First-principles data

LiBa6CaLa6NiW6O36 (space group P1) (bands: r2scan, kelvin: 600) was studied in r2SCAN+DMFT on the frontier bands at 600 K, where its instantaneous local moment along one axis by DMFT on the frontier bands equals 1 μB.